Crystal & Space group & Case & Functional & Remark & Result \\
\hline
NdCsO$_{2}$ & P6$_{3}$/mmc, No. 194 & hole transport & HSE06 & - & S (300 K, doping 1e+18 cm⁻³) 715 μV/K; S (300 K, doping 1e+19 cm⁻³) 518 μV/K; S (300 K, doping 1e+20 cm⁻³) 333 μV/K; S (300 K, doping 1e+21 cm⁻³) 184 μV/K \\
Zr$_{2}$ZnBaN$_{4}$ & Cmcm, No. 63 & hole transport & HSE06 with spin–orbit coupling & - & S (300 K, doping 1e+18 cm⁻³) 605 μV/K; S (300 K, doping 1e+19 cm⁻³) 408 μV/K; S (300 K, doping 1e+20 cm⁻³) 216 μV/K; S (300 K, doping 1e+21 cm⁻³) 71 μV/K \\
TaInBa$_{4}$O$_{8}$ & Cmmm, No. 65 & hole transport & HSE06 with spin–orbit coupling & - & S (300 K, doping 1e+18 cm⁻³) 591 μV/K; S (300 K, doping 1e+19 cm⁻³) 395 μV/K; S (300 K, doping 1e+20 cm⁻³) 218 μV/K; S (300 K, doping 1e+21 cm⁻³) 127 μV/K \\
pseudocubic Si$_{3}$P$_{4}$ & P-43m, No. 215 & negative charge carriers (e⁻) & HSE06 with spin–orbit coupling & - & S (300 K, doping 1e+18 cm⁻³) -497 μV/K; S (300 K, doping 1e+19 cm⁻³) -301 μV/K; S (300 K, doping 1e+20 cm⁻³) -125 μV/K; S (300 K, doping 1e+21 cm⁻³) -37 μV/K \\
K$_{3}$BP$_{2}$ & C2/c, No. 15 & negative charge carriers (e⁻) & HSE06 with spin–orbit coupling & - & S (300 K, doping 1e+18 cm⁻³) -539 μV/K; S (300 K, doping 1e+19 cm⁻³) -343 μV/K; S (300 K, doping 1e+20 cm⁻³) -166 μV/K; S (300 K, doping 1e+21 cm⁻³) -51 μV/K \\
HfLa$_{2}$O$_{5}$ & Pnma, No. 62 & hole transport & HSE06 with spin–orbit coupling & - & S (300 K, doping 1e+18 cm⁻³) 727 μV/K; S (300 K, doping 1e+19 cm⁻³) 528 μV/K; S (300 K, doping 1e+20 cm⁻³) 331 μV/K; S (300 K, doping 1e+21 cm⁻³) 138 μV/K \\
C$_{6}$H$_{4}$CuN$_{5}$ & P-1, No. 2 & hole transport & HSE06 with spin–orbit coupling & The holes are so heavy that they may hop rather than move in bands, which the calculation assumes & S (300 K, doping 1e+18 cm⁻³) 719 μV/K; S (300 K, doping 1e+19 cm⁻³) 520 μV/K; S (300 K, doping 1e+20 cm⁻³) 322 μV/K; S (300 K, doping 1e+21 cm⁻³) 129 μV/K \\
Sr3Hf2O7 & Ccce & electrons & r2SCAN with spin–orbit coupling & - & S (300 K, doping 1e+18 cm⁻³) -544 μV/K; S (300 K, doping 1e+19 cm⁻³) -348 μV/K; S (300 K, doping 1e+20 cm⁻³) -172 μV/K; S (300 K, doping 1e+21 cm⁻³) -58 μV/K \\
CaUO4 & R-3m & holes & HSE06 with spin–orbit coupling & - & S (300 K, doping 1e+18 cm⁻³) 788 μV/K; S (300 K, doping 1e+19 cm⁻³) 590 μV/K; S (300 K, doping 1e+20 cm⁻³) 392 μV/K; S (300 K, doping 1e+21 cm⁻³) 201 μV/K \\
Ag$_{2}$BaGeSe$_{3}$S & P1, No. 1 & hole transport & HSE06 with spin–orbit coupling & - & S (300 K, doping 1e+18 cm⁻³) 374 μV/K; S (300 K, doping 1e+19 cm⁻³) 186 μV/K; S (300 K, doping 1e+20 cm⁻³) 56 μV/K \\
In$_{5}$CuSe$_{4}$S$_{4}$ & P-42m, No. 111 & hole transport & HSE06 with spin–orbit coupling & - & S (300 K, doping 1e+18 cm⁻³) 644 μV/K; S (300 K, doping 1e+19 cm⁻³) 448 μV/K; S (300 K, doping 1e+20 cm⁻³) 264 μV/K; S (300 K, doping 1e+21 cm⁻³) 122 μV/K \\
SrSF & Cmce & electrons & r2SCAN with spin–orbit coupling & - & S (300 K, doping 1e+18 cm⁻³) -751 μV/K; S (300 K, doping 1e+19 cm⁻³) -553 μV/K; S (300 K, doping 1e+20 cm⁻³) -354 μV/K; S (300 K, doping 1e+21 cm⁻³) -150 μV/K \\
TmH3 & P-3c1 & electrons & HSE06 & - & S (300 K, doping 1e+18 cm⁻³) -192 μV/K; S (300 K, doping 1e+19 cm⁻³) -184 μV/K; S (300 K, doping 1e+20 cm⁻³) -55 μV/K \\
GeSi$_{2}$O$_{6}$ & C2/c, No. 15 & hole transport & HSE06 with spin–orbit coupling & - & S (300 K, doping 1e+18 cm⁻³) 638 μV/K; S (300 K, doping 1e+19 cm⁻³) 441 μV/K; S (300 K, doping 1e+20 cm⁻³) 250 μV/K; S (300 K, doping 1e+21 cm⁻³) 103 μV/K \\
Ba$_{2}$GeTe$_{2}$Se$_{2}$ & P2$_{1}$/m, No. 11 & hole transport & HSE06 with spin–orbit coupling & - & S (300 K, doping 1e+18 cm⁻³) 409 μV/K; S (300 K, doping 1e+19 cm⁻³) 220 μV/K; S (300 K, doping 1e+20 cm⁻³) 79 μV/K; S (300 K, doping 1e+21 cm⁻³) 18 μV/K \\
CrMg$_{2}$SrN$_{4}$ & Pmn2$_{1}$, No. 31 & negative charge carriers (e⁻) & HSE06 with spin–orbit coupling & - & S (300 K, doping 1e+18 cm⁻³) -723 μV/K; S (300 K, doping 1e+19 cm⁻³) -525 μV/K; S (300 K, doping 1e+20 cm⁻³) -328 μV/K; S (300 K, doping 1e+21 cm⁻³) -141 μV/K \\